Computed values

The (010) face of Cr3Nb9S16 (space group P21) was studied in r²SCAN (remark: on the CrNb side of (010), next to Cr and Nb), where its energy of CH4's fragments side by side in r2SCAN equals -1.38 eV.